Computed values

## ScNi2 on Ge(110)
r²SCAN results
areal energy density of the interface: 0.04 J/m²

## EuCrO4 (I41/amd)
PBEsol+U results
position of the strongest infrared absorption band: 886 cm^-1
maximum IR mode intensity: 1805 km/mol
total infrared intensity: 3406 km/mol
maximum polar-mode LO frequency ω_LO: 985 cm^-1

## LiUN2 (I41/amd), (001) surface, ending in N over LiU, from the bulk band edges
r²SCAN results
surface electron affinity χ: 1.5 eV

## tetragonal Cu12Au3Zn (P4/mmm, no. 123)
r²SCAN results
average volume per atom: 13 Å3/atom

## triclinic C40H24S2 (P-1, no. 2)
r2SCAN+rVV10 results
hole effective mass at 3° from the b axis: 0.65 m_e
valence-band hole effective mass at an angle of 22° to a: 29 m_e

## orthorhombic Zr2CdTl (Cmmm, no. 65)
Eliashberg theory (on r2SCAN's linear response, with PBEsol's spin-orbit correction) results
r2SCAN electronic specific heat coefficient γ, including any spin-orbit correction: 8.24 mJ/(mol K²)
r2SCAN superconducting critical temperature from the anisotropic Eliashberg equations with any spin–orbit coupling (SOC) correction applied: 0.0 K
λ: 0.30
superconducting transition temperature from isotropic Eliashberg theory: 0.0 K
λ⟨ω²⟩ (r2SCAN, with any SOC correction): 78 meV²
α²F-weighted log-average phonon energy from r2SCAN, including any correction for SOC: 13.8 meV

## rhombohedral NaBS2 (R-3c, no. 167), valence-band holes
r2SCAN + SOC results
peak thermoelectric power factor per relaxation time at 300 K for a thermopower magnitude of 100 μV/K or more: 7.2 ×10¹⁰ W/(m K² s)

## NbNi3Ge2 (P63/mmc)
GGA-PBEsol results
optical reflectance for 589 nm light: 50.48 %
index of refraction n for 589 nm light: 3.544
k at 589 nm: 2.825
index of refraction n for 193 nm light: 1.893
k at 193 nm: 2.498

## monoclinic Sr3Sn2As4 (P21/c, no. 14)
r2SCAN+rVV10 and r2SCAN results
average LO phonon energy: 22 meV

## orthorhombic La4PdO8 (Cmmm, no. 65)
GGA-PBEsol results
remark: doubtful: two programs disagree under PBEsol
calculated VBM–CBM gap: 1.3 eV

## orthorhombic BaRh2Ga2 (Fddd, no. 70)
r²SCAN results
mean atoms-in-molecules (AIM) charge on Ba: 1.32 e
mean atoms-in-molecules (AIM) charge on Rh: -0.86 e
mean atoms-in-molecules (AIM) charge on Ga: 0.20 e

## Co5InGa4 (P4/mmm)
r²SCAN results
average volume per atom: 12 Å3/atom

## orthorhombic Sr2BeP2 (Cmc21, no. 36), (1 0 0) facet, 5.9 Å film
PET-OMAD-S (machine-learned potential) results
specific surface energy: 0.9 J/m²

## monoclinic HgCd2S3 (Cc, no. 9), Er_Hg
HSE results
remark: 4f levels left out
ε(+/0) − E_v: 1.51 eV
donor ionization energy (+/0): 0.01 eV

## tetragonal YNiAl5 (P4/mmm, no. 123)
MACE-MPA-0 (machine-learned potential) results
remark: without LO-TO splitting
ω_max(Γ): 355 cm^-1

## orthorhombic Sc2IrPtAl4 (Amm2, no. 38)
r²SCAN results
calculated band gap with SOC: 0.00 eV

## monoclinic ZrSnO4 (P2/c, no. 13)
r²SCAN results
E_f: -2.8 eV/atom

## α-quartz SiO2 (P3221), Al on Si's site next to a vacancy of O
HSE results
remark: shallow levels aren't counted
most positive stable charge state: 1 e
minimum stable defect charge q: -1 e

## orthorhombic ordered RbI0.75Cl0.25 (Cmmm, no. 65)
r2SCAN+rVV10 results
E_f: -1.8 eV/atom

## tetragonal Zr3Ag4Zn2 (I4/mmm, no. 139)
r²SCAN results
E_f: -0.1 eV/atom

## NbWMo2 (F-43m)
r²SCAN results
lattice parameter a: 6.374 Å
mass per unit volume: 12.02 g/cm3
average nearest-neighbour interatomic distance: 2.760 Å

## interfacial Te_Si in the abrupt model of SiO2 on Si(111), 1.95×10¹⁴ per cm²
r²SCAN results
remark: another sort of site lies lower; energies inside the oxide are probably several eV too high; a lone dopant may differ; an idealized interface; this method failed its lab check
energy for Si-site substitution in the SiO2 interior with respect to the main interfacial site: 5.69 eV
energy for O-site substitution in the SiO2 interior with respect to the main interfacial site: -0.47 eV

## Fm-3m Cs2ZrCl6(111) covered by P21/m MoTe2(001)
r2SCAN+rVV10 results
remark: this method failed a lab check: work of separation
ideal work of separation: 0.252 J/m²

## rhombohedral ZnGaAsS (R3m, no. 160), H_i
r2SCAN with HSE06 band edges results
ε(+/−) − E_v: 1.12 eV
E_c − ε(+/−): 0.80 eV